BaRhRuO6 [P312], at 600 K
functional: r2SCAN meta-GGA
50% quantile of the κL-weighted phonon frequency distribution for a 100 nm grain size: 76 cm-1
90% quantile of the κL-weighted phonon frequency distribution for a 100 nm grain size: 282 cm-1

HoAsS [Pnma], at 300 K
functional: r2SCAN meta-GGA
50% quantile of the κL-weighted phonon frequency distribution for a 100 nm grain size: 98 cm-1
90% quantile of the κL-weighted phonon frequency distribution for a 100 nm grain size: 194 cm-1

La3NS3 [Pnma], at 600 K
functional: r2SCAN meta-GGA
50% quantile of the κL-weighted phonon frequency distribution for a 100 nm grain size: 55 cm-1
90% quantile of the κL-weighted phonon frequency distribution for a 100 nm grain size: 163 cm-1

Pb2As2O5 [P21/c], at 300 K
functional: r2SCAN meta-GGA
50% quantile of the κL-weighted phonon frequency distribution for a 100 nm grain size: 27 cm-1
90% quantile of the κL-weighted phonon frequency distribution for a 100 nm grain size: 145 cm-1

T′-Pr2CuO4, at 600 K
functional: r2SCAN meta-GGA
50% quantile of the κL-weighted phonon frequency distribution for a 100 nm grain size: 111 cm-1
90% quantile of the κL-weighted phonon frequency distribution for a 100 nm grain size: 422 cm-1

Sr3SiP4 [Pnma], at 600 K
functional: r2SCAN meta-GGA
50% quantile of the κL-weighted phonon frequency distribution for a 100 nm grain size: 46 cm-1
90% quantile of the κL-weighted phonon frequency distribution for a 100 nm grain size: 125 cm-1

Sc2CF2 [R-3m], at 300 K
functional: r2SCAN+rVV10
50% quantile of the κL-weighted phonon frequency distribution for a 100 nm grain size: 147 cm-1
90% quantile of the κL-weighted phonon frequency distribution for a 100 nm grain size: 270 cm-1

Bi2Sb2Te3Se3 [R3m], at 300 K
functional: r2SCAN+rVV10
50% quantile of the κL-weighted phonon frequency distribution for a 100 nm grain size: 30 cm-1
90% quantile of the κL-weighted phonon frequency distribution for a 100 nm grain size: 107 cm-1

CaAg2O4 [I4_1/a], at 600 K
functional: r2SCAN meta-GGA
50% quantile of the κL-weighted phonon frequency distribution for a 100 nm grain size: 79 cm-1
90% quantile of the κL-weighted phonon frequency distribution for a 100 nm grain size: 198 cm-1

LuMoO4Cl [P-1], at 300 K
functional: r2SCAN meta-GGA
50% quantile of the κL-weighted phonon frequency distribution for a 100 nm grain size: 54 cm-1
90% quantile of the κL-weighted phonon frequency distribution for a 100 nm grain size: 216 cm-1

La2N2Se [C2/c], at 300 K
functional: r2SCAN meta-GGA
50% quantile of the κL-weighted phonon frequency distribution for a 100 nm grain size: 69 cm-1
90% quantile of the κL-weighted phonon frequency distribution for a 100 nm grain size: 240 cm-1

LiHgPO4 [P-42_1m], at 600 K
functional: r2SCAN+rVV10
50% quantile of the κL-weighted phonon frequency distribution for a 100 nm grain size: 58 cm-1
90% quantile of the κL-weighted phonon frequency distribution for a 100 nm grain size: 337 cm-1